| Formula | Symmetry | Case | Theory | Result | experiment |
|---|---|---|---|---|---|
| Sr2MgNbO6 | Fm-3m | - | r²SCAN | site moments (Nb) -0.04 μB; site moments (O) 0.17 μB | - |
| GdFe3(BO3)4 | P3121 | - | r2SCAN+U shifted to the HSE06 gap | onset of direct absorption at 1 per μm 3.86 eV; calculated onset above band gap 0.10 eV; onset of direct absorption at 10 per μm 4.15 eV; direct absorption at 589 nm 0.00 per μm; efficiency of an ideal solar cell 0.5 μm thick by direct absorption 0.2 % | - |
| Yb3Pt2Ga9 | Immm | - | r²SCAN | electrons per atom (filled shells, Yb 5d) 2.0; band centre from the Fermi level (filled shells, Yb 5d) -3.92 eV; electrons per atom (filled shells, Yb 4f) 13.7; band centre from the Fermi level (filled shells, Yb 4f) -0.31 eV; electrons per atom (filled shells, Pt 5d) 8.9; band centre from the Fermi level (filled shells, Pt 5d) -3.80 eV | - |
| (H3O)K2UO2(C2O4)2(HSeO3)·H2O | P-1 | - | r2SCAN+U | energy above hull 99 meV/atom; density 3.02 g/cm³ | - |
| HgIn2PbI3Cl | P-1 | P1 order with 47% unlike pairs | GGA-PBEsol | volume 34 Å³/atom | - |
| Sc3AlN | Pm-3m | - | r²SCAN | wavelength (dip in reflectance) 570 nm; reflectance (dip in reflectance) 48 % | - |
| SrPtCu | Imma | - | r²SCAN | shear modulus 37.8 GPa; Young's modulus 100 GPa; Poisson ratio 0.32; density 10 g/cm³; hydrostatic bulk modulus 94.9 GPa; universal anisotropy index 0.32 | - |
| Ti3SnO8 | Immm | - | r²SCAN | elastic constant (C11) 478 GPa; elastic constant (C12) 176 GPa; elastic constant (C13) 150 GPa; elastic constant (C22) 471 GPa; elastic constant (C23) 13.6 GPa; elastic constant (C33) 455 GPa | - |
| PbBrI | R-3m | +2% biaxial (0001) strain at constant perpendicular cell length | PET-OMAD-S+D3(BJ) (machine-learned potential) | lowest optical phonon at the zone centre (negative if imaginary) 17.03 cm⁻¹ | - |
| chalcopyrite MgSnAs2 | I-42d | Al_Sn center | HSE | transition level above valence band (0/-1) 0.03 eV; transition level below conduction band (0/-1) 1.27 eV | - |
| Al2SiO5 | Cmc21 | - | r²SCAN | formation energy -3.1 eV/atom | Al2SiO5 (phase not stated): formation enthalpy = -2590.3 kJ/mol (298 K) |
| BaAl2H8 | R-3m | - | r²SCAN | electron mass (in the ab plane) 0.88 m_e; electron mass (along c) 0.24 m_e | - |
| CaAl2SiO6 | Cc | Al on Ca's site | r2SCAN with HSE06 band edges | transition level above valence band (+1/0) 4.97 eV; transition level below conduction band (+1/0) 1.67 eV; transition level above valence band (0/-1) 5.80 eV; transition level below conduction band (0/-1) 0.84 eV | - |
| CsAg2SbSe4 | I222 | - | r2SCAN+rVV10 shifted to the HSE06 gap | calculated onset above band gap 0.84 eV; onset of direct absorption at 10 per μm 2.62 eV; direct absorption at 589 nm 0.79 per μm; efficiency of an ideal solar cell 0.5 μm thick by direct absorption 14.5 % | - |
| Y5Ru2O12 | C2/m | T = 600 K | r²SCAN | lattice thermal conductivity within one 100 nm grain (a) 3.4 W/(m K); lattice thermal conductivity within one 100 nm grain (b) 5.2 W/(m K); lattice thermal conductivity within one 100 nm grain (c) 2.9 W/(m K) | - |
| LaPtGa2 | Cmcm | - | r²SCAN | states at Fermi level with spin-orbit coupling 0.65 per eV per atom | - |
| La2YRhAl3Si2 | Amm2 | - | r²SCAN | states at the Fermi level 0.33 per eV per atom | - |
| Cd3ZnTe4 | I-42m | - | r²SCAN | band gap's slope at 300 K -0.36 meV/K; band gap's zero point shift -46 meV; band gap's shift at 300 K -129 meV; band gap's change from 0 to 300 K -83 meV; mean electronic permittivity 7.60 | - |
| C10H14CoN2O10P2 | P21/c | - | r2SCAN+rVV10 | energy above hull 280 meV/atom; cohesive energy 4.77 eV/atom; density 1.94 g/cm³ | - |
| junction between GaAs and AlP0.4375As0.5625, pseudomorphic on GaAs(001) | - | - | HSE06 with spin–orbit coupling | electron barrier from the first layer into the second -0.121 eV; hole barrier from the first layer into the second 0.730 eV; calculated first layer's gap 1.30 eV; calculated second layer's gap 1.91 eV | - |
| BaBi5 | Immm | - | r2SCAN+rVV10 | plasma frequency 5.34 eV; rms Fermi velocity 8.25 ×10⁵ m/s; resistivity times mean free path 15.6 ×10⁻¹⁶ Ω m²; lowest plasma frequency 4.31 eV; highest plasma frequency 6.53 eV; resistivity times mean free path along best axis 11.3 ×10⁻¹⁶ Ω m² | - |
| β-LiSn | - | - | PBEsol with spin–orbit coupling | electron phonon coupling lambda 0.41; three lowest branches share of lambda 14 %; superconducting temperature 0.23 K; superconducting temperature anisotropic 0.22 K; superconducting temperature by McMillan's formula 0.27 K; superconducting temperature by Allen and Dynes formula 0.27 K | - |
| CeB12 | Fm-3m | - | r²SCAN | net magnetic moment 0.0 μB/atom | - |
| TmRu3B2 | P6/mmm | - | r²SCAN | interband ε2 (0.5 eV) 56; interband ε2 (0.75 eV) 42; interband ε2 (1 eV) 51; interband ε2 (1.25 eV) 47; interband ε2 (1.5 eV) 21; interband ε2 (2 eV) 15 | - |